Simulation summary

triclinic RaS2O7 (space group P-1) by r²SCAN -> 3p-projected electron count per S site in the occupied bands 1.3, barycentre of the filled part of the S 3p band referenced to the valence band edge E_v -6.17 eV, 2p-projected electron count per O site in the occupied bands 4.9, barycentre of the filled part of the O 2p band referenced to the valence band edge E_v -2.80 eV